r2SCAN+rVV10 run on FeVO3 (space group R-3, no. 148) finished: net magnetic moment = 3.0 μB per formula unit
DFT-PBEsol run on TlAcF6 (space group P21/m) finished: net magnetic moment = 0.00 μB per formula unit
r2SCAN+U run on Ca16AlMo15O48 (space group P-1) (remark: the magnetic order is undecided) finished: net magnetic moment = 3.00 μB per formula unit
AM05 run on Co2Pt2PdNi (space group P4mm, no. 99) (remark: another spin order may be lower) finished: net magnetic moment = 5.66 μB per formula unit
DFT (r2SCAN) run on Gd3GaO (space group Pm-3m, no. 221) finished: net magnetic moment = 0.00 μB per formula unit
DFT (r2SCAN) run on beryllium difluoride (space group P6_3/mmc, no. 194) finished: net magnetic moment = 0.00 μB per formula unit
rev-vdW-DF2 run on CdIBr (space group Pmmn) finished: net magnetic moment = 0.00 μB per formula unit
hybrid DFT (HSE06) run on Tl2WO6 (space group P-1) finished: net magnetic moment = 0.00 μB per formula unit
optB86b-vdW run on KBiTe (space group P-3m1, no. 164) finished: net magnetic moment = 0.00 μB per formula unit
DFT (r2SCAN) run on AcCoSn2 (space group Cmcm, no. 63) finished: net magnetic moment = 0.00 μB per formula unit
DFT (r2SCAN) run on Co4GeSi (space group Pmn21) finished: net magnetic moment = 3.21 μB per formula unit
DFT (r2SCAN) run on WBO4 (space group I4_1/amd, no. 141) finished: net magnetic moment = 0.00 μB per formula unit
r2SCAN+rVV10 run on potassium tetrachlorochromate(II) (space group P4/mmm, no. 123) finished: net magnetic moment = 0.00 μB per formula unit
r2SCAN+U run on Mg30NiCrO32 (space group P4/mmm) (remark: the magnetic order is undecided) finished: net magnetic moment = 6.00 μB per formula unit
r2SCAN-L run on Co2NiCdN (space group P4/mmm, no. 123) (remark: another spin order may be lower) finished: net magnetic moment = 2.79 μB per formula unit
DFT (r2SCAN) run on TiMnGe2 (space group Pbam, no. 55) finished: net magnetic moment = 0.00 μB per formula unit